{"formula": "Sc6InBi", "sg": "P4/mmm", "xc": "r2SCAN", "atomic volume [Å^3/atom]": 23.6}